r²SCAN+rVV10 run on Ag₃SnCl₇ (space group Cm, no. 8) finished: formation energy relative to the convex hull = 57 meV per atom, cohesive energy (E_coh) = 2.88 eV atom⁻¹, density ρ = 4.36 g/cm³, formation energy per atom including spin-orbit coupling = -0.866 eV atom⁻¹
r²SCAN run on Ba₄SmRu₃O₁₂ (space group Cm, no. 8) (remark: 4f levels left out) finished: formation energy relative to the convex hull = 4 meV per atom, density ρ = 6.68 g/cm³, net magnetic moment excluding 4f moments = 0.00 μB per formula unit
r²SCAN+rVV10 run on C8H15N3O2S (space group P-1) finished: formation energy relative to the convex hull = 114 meV per atom, cohesive energy (E_coh) = 4.44 eV atom⁻¹, density ρ = 1.44 g/cm³
r²SCAN+U+rVV10 run on TiCl2 (space group Pc) finished: formation energy relative to the convex hull = 114 meV per atom, density ρ = 3.03 g/cm³; vs lab value: TiCl2 (P-3m1): density = 3.13 g/cm³ (298 K, printed as relative density)
r²SCAN run on Yb₂NpO₆ (space group P4₂/mnm, no. 136) finished: formation energy relative to the convex hull = 0.0 meV per atom, cohesive energy (E_coh) = 6.14 eV atom⁻¹, density ρ = 8.87 g/cm³
r²SCAN+rVV10 run on C24H32Lu2O22 (space group P-1) finished: formation energy relative to the convex hull = 105 meV per atom, cohesive energy (E_coh) = 5.02 eV atom⁻¹, density ρ = 2.29 g/cm³
r²SCAN run on RbAcTa₂O₇ (space group P4/mmm, no. 123) finished: formation energy relative to the convex hull = 6 meV per atom, cohesive energy (E_coh) = 6.86 eV atom⁻¹, density ρ = 7.58 g/cm³, formation energy per atom including spin-orbit coupling = -3.213 eV atom⁻¹
r²SCAN run on Pm₂NpN₄ (space group Pbam, no. 55) (remark: 4f levels left out) finished: formation energy relative to the convex hull = 0.0 meV per atom, density ρ = 9.21 g/cm³, net magnetic moment excluding 4f moments = 0.00 μB per formula unit